We ran SevenNet-l3i5 (machine-learned potential) on InTl2 (I4/mmm) and found that its conventional cell volume (Z = 2) is 181.9 Å³.
When orthorhombic AgNaSe (Cmme) is calculated with DFT-r2SCAN (remark: doubtful: it relaxed to a cell whose proportions differ from the given one's by over 8%), the conventional cell volume (Z = 4) is 326.5 Å³.
When cubic RhSi (P2$_1$3) is calculated with MACE-MPA-0 (machine-learned potential), the conventional cell volume (Z = 4) is 104.8 Å³.
We ran PET-OMAD-S (machine-learned potential) on cubic Hg$_3$ZnTe$_4$ (P$\bar{4}$3m) and found that its conventional cell volume is 262.8 Å³, its number of formula units Z is 1 and its volume per atom is 32.85 Å³.